Crystal; Space group; Method; Remark; Net moment [μB/formula unit]
Fe2MnPtB4; Pm; DFT-PBEsol; another spin order may be lower; 3.50
TiTa2Be9; R-3m; DFT-r2SCAN; -; 0.00
Th3Tl5; Cmcm; r2SCAN+rVV10; -; 0.00
VNiB2; Pmma; DFT-PBE; -; 0.00
La2MgSb4; P-4m2; r2SCAN+rVV10; -; 0.00
RbNiCrCl6; R3; r2SCAN+rVV10; -; 5.00
Tb3Pt4Si4; Immm; DFT-r2SCAN; 4f moments left out; 0.00
LaPaO4; R-3m; DFT-r2SCAN; -; 0.00
HfNb2C2; Immm; r2SCAN+rVV10; -; 0.00
FeSe (iron selenide); P6_3mc; RPBE; not the ground state; 3.64
Ti2CuIn; I4/mmm; DFT-r2SCAN; -; 0.00
ZrTi2Co3; P-3m1; DFT-r2SCAN; -; 2.77
Sr4Ga3Al3O13; P-43n; DFT-r2SCAN; -; 0.00
Ti4CoHg3; P4/mmm; DFT-HSE06; another spin order may be lower; 5.37
Tl4Sc3NpSe8; R-3m; r2SCAN+rVV10; -; 0.00
Ta2Fe2O6F; Imma; DFT-r2SCAN; -; 0.03
CoGeNS2; C2/m; r2SCAN+rVV10; -; 0.00
FeCN2 (iron carbodiimide); P-6m2; DFT-PBEsol; -; 0.00
Mn3As; Cmcm; DFT-r2SCAN; not the ground state; 11.35
MnFeAgAl3; I4/mmm; DFT-PBEsol; another spin order may be lower; 2.29
NiCoPd3Al; P-6m2; DFT-r2SCAN; another spin order may be lower; 2.83
Sr3CaFePtO8; Amm2; DFT-r2SCAN; another spin order may be lower; 4.19
Sr6Sb2AsSe; P2_1/c; r2SCAN+rVV10; -; 0.99
LaMnB; P4/nmm; r2SCAN+rVV10; the magnetic order is undecided; 2.42